Calculated properties

formula & symmetry & case & method & remark & result \\
\hline
GdCoB$_{4}$ & Pbam & - & DFT (r2SCAN) & - & zz component of the Gd electric-field-gradient tensor in its principal axis system -2.59 ×10²¹ V/m²; electric field gradient asymmetry η at the gadolinium nucleus 0.05; magnitude of C$_{Q}$(Gd) 79.5 MHz; highest-frequency Gd NQR line 39.8 MHz; zz component of the Co electric-field-gradient tensor in its principal axis system 5.79 ×10²¹ V/m²; electric field gradient asymmetry η at the cobalt nucleus 0.36 \\
Mn$_{6}$Ni$_{16}$P$_{7}$ & Fm$\bar{3}$m & neutral missing Mn atom (VMn), Mn-rich limit & DFT (r2SCAN) & ends as Ni on Mn's site beside a vacancy of Ni & unrelaxed defect formation energy 1.63 eV; ΔM$_{tot}$ 4.1 μB \\
Ni$_{15}$PdGe$_{4}$ & P4/mmm & - & r2SCAN + spin-orbit coupling & - & spin magnetization 0.22 T \\
F$\bar{4}$3m CdTe(110)/Fm$\bar{3}$m ThO$_{2}$(110) & - & - & r2SCAN+rVV10 with HSE06 band edges & - & valence-band edge of CdTe above that of ThO$_{2}$ 1.51 eV; conduction-band edge of CdTe above that of ThO$_{2}$ -3.23 eV \\
SrRh2Ge2 & I4/mmm & - & DFT (r2SCAN) & - & interband contribution to ε$_{2}$ at 0.5 eV 20; interband contribution to ε$_{2}$ at 0.75 eV 21; interband contribution to ε$_{2}$ at 1 eV 20; interband contribution to ε$_{2}$ at 1.25 eV 19; interband contribution to ε$_{2}$ at 1.5 eV 16; interband contribution to ε$_{2}$ at 2 eV 15 \\
CrRhNi$_{2}$ & F222 & (001) plane strained biaxially by +1.2% & DFT (PBEsol) & doubtful: it relaxed to a cell whose proportions differ from the given one's by over 8% & magnetic moment 0.00 μ_B/atom \\
ordered AgGa$_{0.5}$Al$_{0.5}$Se$_{2}$ & I$\bar{4}$ & - & perturbation theory (r2SCAN) & - & ε$_{∞}$ (AMSET input) 6.8 \\
TiZrSnC & P$\bar{6}$m2 & - & PET-OMAD-S (machine-learned potential) & - & minimum optical phonon frequency ω$_{min}$ at the Γ point (imaginary modes negative) 63.90 cm-1 \\
CsCdCrCl$_{6}$ & P312 & - & hybrid DFT (HSE06) & - & theoretical E$_{gap}$ 4.20 eV \\
Co$_{4}$Pd$_{3}$ & P3m1 & - & hybrid DFT (HSE06) & - & density of states N(E) averaged over approximately E$_{F}$ ± 0.4 eV 0.430 states/eV per atom; spin polarisation of the electronic states near the Fermi level -46.16 %; maximum atom-resolved spin moment 2.374 μB \\
Ti$_{7}$SiO$_{16}$ & R$\bar{3}$ & - & r2SCANh & - & magnetic moment 0.00 μ_B/atom \\
InSnBr3 & R-3 & (10-11) surface, 12.8 Å film & WC & - & surface ionization potential 5.13 eV \\
(010) HfRuSi surface & Pnma & 6.1 Å thick film & HSEsol & - & electron work function 4.54 eV \\
Ba5Cu2S6 & Pbam & - & r2SCAN+rVV10 & - & electron effective mass m$_{e}$* along the c direction 0.28 m_e; electron effective mass m$_{e}$* along the a direction 0.68 m_e; b-axis electron effective mass 0.77 m_e \\
CaCrF$_{5}$ & Immm & - & r2SCAN+U shifted to the HSE06 gap & - & refractive index n$_{a}$ at 589 nm 1.46; RI at 589 nm (along b) 1.45; refractive index n in the crystallographic c direction at λ = 589 nm 1.49 \\
Zr$_{4}$Nb$_{2}$Al$_{3}$C$_{3}$ & C2/c & - & DFT (r2SCAN) & - & mean Bader charge on zirconium atoms 1.56 e; mean Bader charge on niobium atoms 1.09 e; mean Bader charge on aluminum atoms -0.76 e; mean Bader charge on carbon atoms -2.05 e \\
CrFeB & Ima2 & - & DFT (r2SCAN) & - & ρλ product along the least favorable axis 30.9 ×10⁻¹⁶ Ω m² \\
LiFePt$_{6}$ & Fm$\bar{3}$m & - & DFT (r2SCAN) & - & interband contribution to ε$_{2}$ at 3 eV 14; interband contribution to ε$_{2}$ at 5 eV 5.1 \\
SmIrPt & Imma & at the lattice parameters of LaIrPt & SevenNet-l3i5 (machine-learned potential) & without LO-TO splitting & highest phonon wavenumber at q = 0 (without LO–TO splitting) 184 cm-1 \\
ordered CuInSe$_{0.5}$S$_{1.5}$ & C2 & - & r2SCAN+rVV10 & - & bulk modulus B 74 GPa \\
NbTe$_{2}$Br$_{2}$ & P$\bar{1}$ & - & PET-OMat-S+D3(BJ) (machine-learned potential) & - & minimum optical phonon frequency ω$_{min}$ at the Γ point (imaginary modes negative) 60.92 cm-1 \\
ScTiBe2Si2 & P-3m1 & - & DFT (r2SCAN) & - & C$_{abs}$/V of a small sphere in water (400–700 nm) 15 μm²/μm³; C$_{abs}$/V of a small sphere in water (700–1350 nm) 6.0 μm²/μm³ \\
RuAgCu$_{2}$ & P2/m & - & MS2 & - & theoretical E$_{gap}$ 0.00 eV \\
Ca$_{3}$SiO & Pnma & O self-interstitial (O$_{\mathrm{i}}$), defect formation energy minimized over growth conditions & r2SCAN with HSE06 band edges & further charges may be stable & defect formation energy ΔH$_{D}$,q (q = 0, E$_{F}$ = E$_{V}$) 1.84 eV \\